Computed values

When the lithium calcium aluminum nitride LiCaAl<sub>3</sub>N<sub>4</sub> [I4<sub>1</sub>/a, tetragonal] is calculated with Boltzmann equation in r²SCAN, the ratio of coherence conductivity κ<sub>c</sub> to total lattice thermal conductivity κ<sub>L</sub> at 300 K (BTE with the r2SCAN functional) is 24.29 %, the max/min LTC anisotropy at 300 K (DFT-r2SCAN + BTE) is 1.38, the r2SCAN BTE phonon thermal conductivity κ<sub>ph</sub> in the direction of poorest heat conduction at 300 K is 3.58 W m⁻¹ K⁻¹, the average frequency-normalised phonon linewidth at 300 K (Boltzmann transport, r2SCAN) is 1.64 % and the average lattice thermal conductivity at 300 K (r2SCAN) is 4.04 W m⁻¹ K⁻¹. We ran DFT-r2SCAN on the zirconium titanium nitride ZrTi<sub>2</sub>N<sub>4</sub> [Cmcm, orthorhombic] and found that its slope of ω(P) for the highest-energy phonon is 3.6 cm-1/GPa, its Grüneisen parameter γ<sub>i</sub> of the highest-wavenumber mode is 1.31, its lowest mode gamma of vibrations at 50 cm-1 or higher is 0.6 and its bulk modulus B is 262 GPa. We ran DFT-r2SCAN on KH<sub>3</sub>Cl<sub>4</sub> [R-3c, rhombohedral] and found that its electron DOS mass m<sub>de</sub> is 0.47 m₀, its effective DOS N<sub>c</sub> (T = 300 K) is 8e+18 per cm³, its gap to the next-higher conduction band is 1.03 eV, its hole mass is 12 m₀, its hole density-of-states effective mass is 26 m₀ and its effective density of states in the valence band at 300 K is 3.3e+21 per cm³. We ran DFT-r2SCAN on the Nb-Co-Ga compound Nb<sub>2</sub>Co<sub>3</sub>Ga [P6<sub>3</sub>/mmc, hexagonal] (remark: metallic, and in good metals electrons carry most of the heat) and found that its ratio of bulk modulus to shear modulus is 2.32, its longitudinal acoustic velocity is 5.84 km/s, its transverse acoustic velocity is 3.05 km/s, its v<sub>m</sub> is 3.42 km/s, its θ<sub>D</sub> is 425 K and its minimum lattice thermal conductivity κ<sub>min</sub> is 1.2 W m⁻¹ K⁻¹. We ran DFT-r2SCAN on Ni3C [P6322] and found that its elastic stiffness constant C<sub>11</sub> is 328 GPa, its elastic stiffness constant C<sub>12</sub> is 190 GPa, its elastic stiffness constant C<sub>13</sub> is 185 GPa, its elastic stiffness constant C<sub>33</sub> is 315 GPa and its elastic stiffness constant C<sub>44</sub> is 102 GPa. We ran DFT-r2SCAN on the Ti-Fe-Ir compound Ti<sub>4</sub>FeIr [P4/mmm, tetragonal] and found that its real permittivity ε′ at 633 nm is 6.0 and its dielectric loss factor ε″ at 633 nm wavelength is 34. When CsTiI<sub>2</sub>Cl [Cmcm, orthorhombic] is calculated with DFT-HSE06, the largest magnitude of the magnetisation integrated over one Ti-centred atomic sphere is 1.48 μ_B. We ran PET-MAD-S 1.6 (machine-learned potential) on B<sub>3</sub>AlP<sub>3</sub>As [Pmm2, orthorhombic] and found that its compression modulus is 131 GPa. We ran DFT-r2SCAN on the potassium sodium iridium oxide KNa<sub>2</sub>IrO<sub>4</sub> [I-4, tetragonal] and found that its magnetic moment at the Ir site is 0.67 μ_B and its magnetic moment at the O site is 0.21 μ_B. We ran r²SCAN+rVV10 on cubic PbF<sub>2</sub>(111) on a cubic Cs<sub>2</sub>TeCl<sub>6</sub>(111) substrate and found that its work of separation W<sub>sep</sub> is 0.307 J m-2, its minimum atom–atom distance between film and substrate is 2.81 angstrom and its interface dipole potential is 0.235 eV. We ran DFT-r2SCAN on a (111) slab of nickel boride NiB [Cmcm, orthorhombic] (terminated by B over Ni) and found that its work function Φ is 5.28 eV. When Pm-3m KMgF3(100) on C2/m Y2Si2O7(110) is calculated with r²SCAN+rVV10, the work of separation W<sub>sep</sub> is 1.14 J m-2, the minimum atom–atom distance between film and substrate is 1.98 angstrom and the interface dipole potential is -0.521 eV. We ran DFT-PBEsol on beta2-F₆Na₂Th(101̄0) surface (20.7 Å thick film) and found that its calculated bandgap is 6.56 eV. When C on O's site in CdSO4·H2O [P21/c] (site 4e at 0.11 0.74 0.61) is calculated with r²SCAN with HSE06 band edges, the (−1/−2) charge transition level above the VBM is 4.49 eV and the (−1/−2) charge transition level below the CBM is 1.13 eV. We ran MACE-MPA-0 (machine-learned potential) on Li3SbS4 [P-43m] and found that its cell volume per atom is 22.4 A^3/atom. When Ba<sub>3</sub>Si<sub>2</sub>Te<sub>2</sub> [P2/c, monoclinic] is calculated with r²SCAN+rVV10, the cell volume per atom is 40.4 A^3/atom. We ran DFT-r2SCAN on the Ba-Rh-Sn compound BaRhSn [P2<sub>1</sub>3, cubic] and found that its C<sub>abs</sub>/V of a small sphere in water (400–700 nm) is 24 μm²/μm³ and its C<sub>abs</sub>/V of a small sphere in water (700–1350 nm) is 6.1 μm²/μm³. We ran r²SCAN+rVV10 and r²SCAN on Sc<sub>2</sub>TeS<sub>2</sub> [Immm, orthorhombic] and found that its frequency of the strongest IR mode is 293 cm⁻¹, its I<sub>IR</sub> of the strongest band is 1582 km/mol, its total infrared absorption intensity is 4142 km/mol and its highest infrared-active longitudinal optical mode frequency is 416 cm⁻¹. When yavapaiite-type BaGe(PO<sub>4</sub>)<sub>2</sub> [C2/m, monoclinic] is calculated with r²SCAN with spin–orbit coupling, the valence-band spin splitting Δ<sub>v</sub> is 0.00 meV, the spin-splitting parameter α of the valence band is 0.00 eV Å, the conduction-band spin splitting Δ<sub>c</sub> is 0.00 meV and the spin-splitting parameter α of the conduction band is 0.00 eV Å. When the silver tantalum chloride AgTaCl<sub>6</sub> [R-3, rhombohedral] (at 1.5 GPa) is calculated with DFT-HSE06, the minimum optical phonon frequency ω<sub>min</sub> at the Γ point (imaginary modes negative) is 42.79 cm⁻¹. We ran r²SCAN+U on Zn<sub>2</sub>CrSbO<sub>6</sub> [P2<sub>1</sub>/m, monoclinic] and found that its electron occupation of the 5p subshell per antimony atom is 1.1, its centre of gravity of the occupied Sb 5p states with respect to the top of the valence band is -5.92 eV, its electron occupation of the 2p subshell per oxygen atom is 5.1 and its centre of gravity of the occupied O 2p states with respect to the top of the valence band is -3.50 eV. We ran r²SCAN+rVV10 on amorphous Hf<sub>0.65</sub>Ti<sub>0.19</sub>La<sub>0.16</sub>O<sub>1.92</sub> (remark: a learned potential made the glass; this method failed its lab check; its conductivities tend to be low) and found that its AF thermal conductivity at 300 K is 0.803 W m⁻¹ K⁻¹ and its α(300 K) is 0.326 mm²/s. When ordered Cd<sub>0.5</sub>Zn<sub>0.5</sub>Se [P-4m2, tetragonal] (temperature: 300) is calculated with DFT-HSE06, the κ<sub>L</sub> along c at 300 K (HSE06, phonon BTE) is 7.60 W m⁻¹ K⁻¹. When Hg<sub>2</sub>SiSe<sub>4</sub> [I-4, tetragonal] is calculated with PBEsol+D3(BJ), the hole conductivity effective mass (directional harmonic mean) is 0.761 m₀. When NaLa2CsTe4 [P2/m] (on the lattice of NaLa2TlTe4) is calculated with B3LYP, the minimum optical phonon frequency ω<sub>min</sub> at the Γ point (imaginary modes negative) is 39.22 cm⁻¹. We ran DFT-HSE06 on Zn substituting for Ti (6-fold site) in TiO [P-62m] (1 in 18) and found that its mean density of states in a window of roughly ±0.4 eV centred on E<sub>F</sub> is 0.137 states/eV per atom. We ran DFT-r2SCAN on the yttrium gold oxide YAuO<sub>3</sub> [P2<sub>1</sub>/m, monoclinic] (300 K) and found that its third-order anharmonic force in classically sampled thermal configurations as a percent of the harmonic force is 15, its 100 × τ<sub>4ph</sub>⁻¹/τ<sub>total</sub>⁻¹ for heat-carrying modes is 4 and its coherences' conductivity κ<sub>C</sub> as a percentage of total lattice thermal conductivity is 1. We ran DFT-HSE06 on the silver rhodium selenide AgRhSe<sub>2</sub> [R3m, rhombohedral] and found that its calculated bandgap is 0.67 eV. We ran r²SCAN+U on the indium chromium fluoride In<sub>2</sub>CrF<sub>6</sub> [P-1, triclinic] (300 K) and found that its third-order anharmonic force in classically sampled thermal configurations as a percent of the harmonic force is 22, its 100 × τ<sub>4ph</sub>⁻¹/τ<sub>total</sub>⁻¹ for heat-carrying modes is 20 and its coherences' conductivity κ<sub>C</sub> as a percentage of total lattice thermal conductivity is 21. We ran DFT-PBEsol on the manganese hafnium fluoride MnHfF<sub>6</sub> [R-3, rhombohedral] (lattice parameters set to MnTiF<sub>6</sub> values) and found that its net magnetization is 0.62 μB per atom. We ran DFT-HSE06 on YCrF6 [R-3] and found that its minimum optical phonon frequency ω<sub>min</sub> at the Γ point (imaginary modes negative) is 16.37 cm⁻¹. When the Ti-Nb compound TiNb<sub>3</sub> [P4/mmm, tetragonal] is calculated with DFT-r2SCAN, the plasma energy is 6.07 eV, the v<sub>F</sub>,rms is 4.45 ×10⁵ m/s, the λ × ρ<sub>0</sub> is 6.47 ×10⁻¹⁶ Ω m², the min. plasma freq. is 5.64 eV, the ħω_p (max) is 6.86 eV and the product of resistivity and electron mean free path along the most favourable axis is 4.91 ×10⁻¹⁶ Ω m².